Calculations on the titanium silicide Ti3Si in #63 with r²SCAN yield a volume of the conventional unit cell (16 atoms) of 247.2 Å³ and a volume per atom of 15.45 Å³.

With r²SCAN, we obtain for the iridium zinc germanide Ir2ZnGe in #123 a volume of the conventional unit cell of 55.39 Å³ and a number of atoms in the cell of 4.

Calculations on intermetallic PdPtCu in #10 with r²SCAN yield a volume of the conventional unit cell of 168.5 Å³ and a number of formula units Z of 4.

With r2SCAN+rVV10, we obtain for B2O3 in #5 a volume of the conventional unit cell of 559.8 Å³, a number of formula units Z of 12 and a volume per atom of 9.330 Å³.

Calculations on the scandium palladium lead germanide ScPd6PbGe in #174 with PBEsol yield a volume of the conventional unit cell of 145.1 Å³ and a number of formula units Z of 1.

Calculations on Zr2AuIn3 in R-3m with MS2 yield a volume of the conventional unit cell (hexagonal axes) of 373.2 Å³ and a number of formula units Z of 3.

Calculations on the copper mercury gallium selenide CuHg2GaSe4 in #82 with PET-OMAD-S (machine-learned potential) yield a volume of the conventional unit cell of 397.2 Å³ and a number of formula units Z of 2.

Calculations on Li6CSe in #187 with r²SCAN yield a volume of the conventional unit cell of 105.2 Å³, a number of formula units Z of 1 and a volume per atom of 13.14 Å³.